Simulation summary

We ran DFT-PBEsol on Pb2CdSnS4 [Pmm2] and found that its ΔEf is -0.5 eV per atom.
We ran r²SCAN+rVV10 on K4BeP2 [R-3m] (at 300 K) and found that its grain-interior phonon thermal conductivity parallel to a at 100 nm grain size is 1.4 W/(m·K), its intragranular κ_lat along the b axis (grain size 100 nm) is 1.4 W/(m·K) and its intragrain lattice thermal conductivity along c for a grain size of 100 nm is 1.2 W/(m·K).
When the random-alloy phase of CoGa0.733Zr0.267 [Pm-3m] is calculated with DFT-r2SCAN, the average magnitude of the local Co spin moment (atomic spheres) is 1.01 μ_B.
When TbMnSb2 [P4/nmm] is calculated with DFT-HSE06, the magnetic moment is 1.6 μB per atom.